DFT results

We ran r2SCAN+rVV10 on USm$_2$Se$_5$ (Pnma) and found that its largest spin moment within a sphere without 4f moments is 1.94 μB, its mean spin splitting in the top 1 eV of filled states is 0.009 eV, its mean spin splitting in the bottom 1 eV of empty states is 0.007 eV and its best other order less best altermagnet is 0.3 meV per magnetic atom.
When TbMnSi (Pnma) is calculated with r²SCAN, the largest spin moment within a sphere without 4f moments is 3.65 μB and the best other order less best altermagnet is -88 meV per magnetic atom.
When Pr2CuO4 (Cmce) is calculated with r2SCAN+U, the largest spin moment within a sphere without 4f moments is 0.61 μB, the mean spin splitting in the top 1 eV of filled states is 0.014 eV, the mean spin splitting in the bottom 1 eV of empty states is 0.006 eV and the best other order less best altermagnet is 0.0 meV per magnetic atom.